Calculated properties

At the r²SCAN level, ZrRe2B3 [Cmcm] shows a total magnetic moment of 0.00 μB per formula unit.

According to r²SCAN, NiBi2 [P-3m1] has a magnetic moment of 0.00 μB per formula unit.

At the r²SCAN level, Li2Si2O3Se2 [P2] shows a net moment of 0.00 μB per formula unit.

At the PBEsol level, Ni3Fe2Co [Cm] (remark: another spin order may be lower) shows a total magnetic moment of 8.60 μB per formula unit.

At the r²SCAN level, Hf4Mo4N3 [P4/mmm] shows a magnetic moment of 0.00 μB per formula unit.

At the mBEEF level, MoTlOCl4 [C2] (remark: another spin order may be lower) shows a total spin moment per formula unit of 1.00 μB.

At the LDA level, Pb2HfO4 [Fmm2] shows a net moment per formula unit of 0.00 μB.

At the r²SCAN level, Pd2AuIn2 [Cmc21] shows a magnetic moment of 0.00 μB per formula unit.

According to r²SCAN, Ba3NiS5 [I4/mcm] has a magnetic moment of 2.00 μB/formula unit.

At the PBEsol level, Na2GeO3 [Cmc21] shows a magnetic moment per formula unit of 0.00 μB.

At the r²SCAN level, La4Pt6O19 [P-3m1] (remark: the magnetic order is undecided) shows a net moment per formula unit of 1.99 μB.

At the LDA level, Mn2AlPt [P4/mmm] (remark: not the ground state) shows a magnetic moment of 4.37 μB/formula unit.

At the r²SCANh level, MgZnSi2P4 [I-4] shows a total spin moment per formula unit of 0.00 μB.

At the PBE level, CoCuRh4O8 [F-43m] (remark: another spin order may be lower) shows a total magnetic moment per formula unit of 3.58 μB.

According to r²SCAN+U, BaCuFeF7 [Cc] has a total magnetic moment per formula unit of 0.00 μB.

At the HSE06+D3 level, Pb2Bi2Te4Se [P-3m1] shows a net moment of 0.00 μB/formula unit.

At the r²SCAN level, CuSnF6 [P-31c] (remark: another spin order may be lower) shows a magnetic moment of 1.00 μB/formula unit.

At the MGGAC level, RbBaAgVSe4 [I-4] (remark: another spin order may be lower) shows a net magnetic moment per formula unit of 1.00 μB.

At the r²SCAN level, MnCo3 [Pm-3m] (remark: doubtful) shows a net moment of 9.04 μB per formula unit.

According to WC, SrCu2B2O6 [I4/mcm] (remark: not the ground state) has a net magnetic moment of 0.03 μB/formula unit.

According to PBEsol, TaVO5 [P4/nmm] has a net moment of 0.00 μB/formula unit.

According to r²SCAN+rVV10, SnTe [R-3m] has a total magnetic moment per formula unit of 0.00 μB.

At the PBEsol level, Pb2FeNbO6 [P4/mmm] (remark: another spin order may be lower) shows a total magnetic moment per formula unit of 3.90 μB.

According to r²SCAN+rVV10, SrAgO2 [P4/mmm] has a magnetic moment of 0.00 μB per formula unit.

According to r²SCAN, In3PTe3 [Cm] has a net moment of 0.00 μB per formula unit.

According to r²SCAN, SrSiO3 [Pna21] has a magnetic moment per formula unit of 0.00 μB.

According to r²SCANh, Mg8Cd15Zn8PtO32 [C2/m] has a magnetic moment per formula unit of 0.00 μB.

At the r²SCAN+rVV10 level, Ca5As3 [P63/mcm] (remark: the magnetic order is undecided) shows a magnetic moment of 0.97 μB per formula unit.

At the r²SCAN level, Zn4MnSe5 [Cm] shows a total magnetic moment per formula unit of 0.00 μB.

According to r²SCAN, spinel HgAl2S4 has a magnetic moment per formula unit of 0.00 μB.

According to r²SCAN, Ti2AlB6 [P6/mmm] has a total spin moment of 0.00 μB per formula unit.

According to PBE, Ac2O2Se [Pnma] has a magnetic moment of 0.00 μB per formula unit.